Calculated properties

r²SCAN with HSE06 band edges run on parascandolaite (KMgF3), K(Mg) center (remark: further charges may be stable) finished: zero phonon line (electron capture at charge 0) = 6.52 eV, relaxation energy (electron capture at charge 0) = 2.90 eV, mean phonon energy (electron capture at charge 0) = 60 meV, lower bound on the Huang Rhys factor (electron capture at charge 0) = 48.7, classical barrier to nonradiative capture (electron capture at charge 0) = 1.13 eV, emission peak if radiative (electron capture at charge 0) = 3.62 eV